DFT results

compound  space group  case  method  result
Bi8Te  Pnma  no spin  r2SCAN+rVV10  volume per atom 35.0 Å³/atom
Y2ScSbO7  Imma  -  r2SCAN  single-crystal elastic constant C11 296 GPa; single-crystal elastic constant C12 119 GPa; single-crystal elastic constant C13 101 GPa; single-crystal elastic constant C22 333 GPa; single-crystal elastic constant C23 117 GPa; single-crystal elastic constant C33 322 GPa
Y5As4P  I4/m  -  r2SCAN  avg. Bader charge (Y) 1.84 e; avg. Bader charge (As) -1.82 e; avg. Bader charge (P) -1.89 e
Ni15CuSn4  P4/mmm  -  r2SCAN  total m_s (with SOC) 3.19 μB per formula unit